DFT results

optB88-vdW run on hexagonal NbPBr (P6̄m2, No. 187) finished: unit-cell volume = 127.5 Å³, number of atoms in the cell = 6